DFT results

Calculations on Pd2GeO6 [C2/m, no. 12] with r²SCAN+rVV10 yield a bulk modulus K of 86 GPa.
With r²SCAN, we obtain for ScNiRuP2 [I-4m2] a scandium 3d density of states at the Fermi energy per eV per scandium atom of 0.62, a nickel 3d density of states at the Fermi energy per eV per nickel atom of 0.75, a ruthenium 4d density of states at the Fermi energy per eV per ruthenium atom of 0.88 and a phosphorus 3p density of states at the Fermi energy per eV per phosphorus atom of 0.22.
Calculations on L21 ScPd2In with r²SCAN yield a SC gap of 0.058 meV, a London magnetic penetration depth of 40 nm, a coherence length of 1700 nm, a phonon-enhanced Sommerfeld coefficient of 6.5 mJ/(K² mol of formula units), a N_↑(EF) + N_↓(EF) of 0.48 per eV per atom and an intraband plasma frequency Ωp of 5.9 eV.
Calculations on FeIn2TeO8 [Cmmm] (at 300 K) with r²SCAN+U yield a frequency ω at which the normalized cumulative κL reaches 50% of 90 1/cm and a frequency ω at which the normalized cumulative κL reaches 90% of 207 1/cm.
Calculations on holes in ThP2O7 [Pa-3] with HSE06 + spin-orbit coupling (remark: The holes are so heavy that they may hop rather than move in bands, which the calculation assumes) yield an absolute Seebeck coefficient S(T = 600 K) at doping level N = 1e+18 cm⁻³ of 823 uV/K, an absolute Seebeck coefficient S(T = 600 K) at doping level N = 1e+19 cm⁻³ of 625 uV/K, an absolute Seebeck coefficient S(T = 600 K) at doping level N = 1e+20 cm⁻³ of 426 uV/K and an absolute Seebeck coefficient S(T = 600 K) at doping level N = 1e+21 cm⁻³ of 226 uV/K.
Calculations on KCu4AsS4 [P2_1, no. 4] with r²SCAN yield a conduction-band effective mass of 1.20 m_e.
Calculations on RbSm2CuS4 [Cmcm] with r²SCAN (remark: 4f levels left out) yield a ΔE_hull of 0.0 meV atom⁻¹ and a calculated density of 4.89 g cm⁻³.
With r²SCAN, we obtain for a neutral As vacancy in SrCuAs [P63/mmc] (As-rich) an unrelaxed formation energy E_f of 4.44 eV.
Calculations on Sr3CaMn2O8 [P4mm, no. 99] with HSE06 yield a theoretical lowest direct bandgap of 2.39 eV.
With r²SCAN, we obtain for K2Zr2O5 [Pnna, no. 52] a theoretical dE_g^dir/d ln V of -1.51 eV and a hydrostatic bulk modulus of 84.8 GPa.
Calculations on Ca3NiCu2 [Pnma, no. 62] with r²SCAN yield an average net Bader charge per Ca atom of 1.28 e, an average net Bader charge per Ni atom of -1.10 e and an average net Bader charge per Cu atom of -1.38 e.
Calculations on BaF4 [R-3m, no. 166] with r²SCAN shifted to the HSE06 gap yield a zero-frequency electronic refractive index of 2.16, an electronic part of the relative permittivity (εel) of 4.67, a double refraction at long wavelengths of 1.587, an optical birefringence at 589 nm of 2.261 and a lowest photon energy with direct absorption coefficient α_dir ≥ 1 μm⁻¹ of 3.13 eV.